Zn2BeTe3 [P31] was studied in HSE06, where its calculated least direct gap equals 2.93 eV and its calculated band gap with spin-orbit coupling equals 2.53 eV.
vacancy-ordered double perovskite Cs2WCl6 was studied in HSE06, where its calculated least direct gap equals 1.50 eV.
La2HgS4 [#122] was studied in HSE06, where its calculated least direct gap equals 2.14 eV.
Within HSE06, Tl4SnSe4 [#14] is found to have a calculated least direct gap of 1.71 eV, a calculated band gap with spin-orbit coupling of 1.53 eV and a calculated least direct gap with spin-orbit coupling of 1.62 eV. Experiment gives it a band gap of 1.5 eV.
Sr2HoRuO6 [P21/c] was studied in HSE06 (remark: 4f levels left out), where its calculated least direct gap equals 2.53 eV.
Within r2SCAN, KErZnO3 [#63] (remark: 4f levels left out) is found to have a calculated least direct gap of 3.46 eV.
BaCrHfO6 [#2] was studied in r2SCAN, where its calculated least direct gap equals 2.44 eV.
Cs2VH4F10 [#14] was studied in HSE06, where its calculated least direct gap equals 3.56 eV.
Within HSE06, NaGdPdO3 [#12] is found to have a calculated least direct gap of 2.66 eV.
Cs3Pr2PmSe6 [C2/m] was studied in HSE06 (remark: 4f levels left out), where its calculated least direct gap equals 2.93 eV.
Within r2SCAN+rVV10, CsBr4 [#14] is found to have a calculated least direct gap of 2.33 eV.
Within HSE06, BaCaYSbO6 [#216] is found to have a calculated least direct gap of 5.29 eV, a calculated band gap with spin-orbit coupling of 5.29 eV and a calculated least direct gap with spin-orbit coupling of 5.29 eV.
Within HSE06, AgAuNb2S4 [#164] is found to have a calculated least direct gap of 1.06 eV, a calculated band gap with spin-orbit coupling of 0.09 eV and a calculated least direct gap with spin-orbit coupling of 1.06 eV.
Within r2SCAN, celsian (BaAl2Si2O8) is found to have a calculated least direct gap of 5.55 eV.
K7BiTe2 [#71] was studied in HSE06, where its calculated least direct gap equals 0.79 eV and its calculated band gap with spin-orbit coupling equals 0.55 eV.
minrecordite (CaZn(CO3)2) was studied in HSE06, where its calculated least direct gap equals 7.05 eV.
Cs3AuF6 [#128] was studied in HSE06, where its calculated least direct gap equals 3.37 eV, its calculated band gap with spin-orbit coupling equals 3.39 eV and its calculated least direct gap with spin-orbit coupling equals 3.45 eV.
HoCrTeO6 [#163] was studied in HSE06 (remark: 4f levels left out), where its calculated least direct gap equals 4.67 eV and its calculated band gap with spin-orbit coupling equals 4.48 eV.
Within HSE06, β-Mn2GeO4 is found to have a calculated least direct gap of 1.96 eV.
BeAl2Se4 [#62] was studied in HSE06, where its calculated least direct gap equals 2.67 eV.
Sr2CaAl2As4 [#12] was studied in r2SCAN+rVV10, where its calculated least direct gap equals 0.61 eV.
BaSrO2 [#166] was studied in r2SCANh, where its calculated least direct gap equals 3.80 eV, its density equals 5.60 g/cm³ and its energy above competing phases equals 23 meV/atom.
Within HSE06, Rb2AcF6 [Immm] is found to have a calculated least direct gap of 0.37 eV.
LiInPaBr6 [#163] was studied in HSE06, where its calculated least direct gap equals 3.19 eV.
Within HSE06, Zn6As3Br2Cl [Pbam] is found to have a calculated least direct gap of 2.47 eV and a calculated band gap with spin-orbit coupling of 2.46 eV.
Li4RuSiO6 [#5] was studied in HSE06, where its calculated least direct gap equals 2.01 eV.
Sr3CaBi2O9 [#2] was studied in HSE06, where its calculated least direct gap equals 2.34 eV, its calculated band gap with spin-orbit coupling equals 2.30 eV and its calculated least direct gap with spin-orbit coupling equals 2.38 eV.
Within HSE06, KBi(CO3)2 [P21] is found to have a calculated least direct gap of 5.70 eV.
tetragonal Na3SbS4 [#114] was studied in r2SCAN, where its calculated least direct gap equals 2.43 eV and its calculated band gap with spin-orbit coupling equals 2.42 eV.
Cs3KMn2Cl8 [P-3m1] was studied in r2SCAN+U+rVV10, where its calculated least direct gap equals 4.65 eV.
InCrF5 [Immm] was studied in HSE06, where its calculated least direct gap equals 3.23 eV.
Within HSE06, Te3SeO8 [#2] is found to have a calculated least direct gap of 4.00 eV, a calculated band gap with spin-orbit coupling of 3.88 eV and a calculated least direct gap with spin-orbit coupling of 3.92 eV.